Simulation summary

r²SCAN predicts that Sr2Mg15Ag2 in R-3m has a C_abs/V of a small sphere in water (400–700 nm) of 13 μm²/μm³ and a C_abs/V of a small sphere in water (700–1350 nm) of 3.1 μm²/μm³. r²SCAN predicts that Mn₂AlSi (manganese aluminum silicide) in Pmmm has a C_abs/V of a small sphere in water (400–700 nm) of 13 μm²/μm³ and a C_abs/V of a small sphere in water (700–1350 nm) of 4.8 μm²/μm³. r²SCAN gives Pd2Cu2Au3 in C2/m a C_abs/V of a small sphere in water (400–700 nm) of 21 μm²/μm³ and a C_abs/V of a small sphere in water (700–1350 nm) of 5.1 μm²/μm³. r²SCAN gives intermetallic Y₂IrAl₈ in P4/mmm a C_abs/V of a small sphere in water (400–700 nm) of 12 μm²/μm³ and a C_abs/V of a small sphere in water (700–1350 nm) of 5.1 μm²/μm³. r²SCAN predicts that intermetallic GdTl₃ in Pm3̄m has a C_abs/V of a small sphere in water (400–700 nm) of 17 μm²/μm³ and a C_abs/V of a small sphere in water (700–1350 nm) of 3.1 μm²/μm³. r²SCAN gives intermetallic Sr₂ZnSn₂ in C2/m a C_abs/V of a small sphere in water (400–700 nm) of 11 μm²/μm³ and a C_abs/V of a small sphere in water (700–1350 nm) of 3.4 μm²/μm³. r²SCAN predicts that YRh₃C (yttrium rhodium carbide) in Pm3̄m has a C_abs/V of a small sphere in water (400–700 nm) of 11 μm²/μm³ and a C_abs/V of a small sphere in water (700–1350 nm) of 3.6 μm²/μm³. r²SCAN gives ScIrCuAl in F-43m a C_abs/V of a small sphere in water (400–700 nm) of 18 μm²/μm³ and a C_abs/V of a small sphere in water (700–1350 nm) of 8.2 μm²/μm³. r²SCAN predicts that CaRhZnGe2 in I-4m2 has a C_abs/V of a small sphere in water (400–700 nm) of 18 μm²/μm³ and a C_abs/V of a small sphere in water (700–1350 nm) of 9.2 μm²/μm³.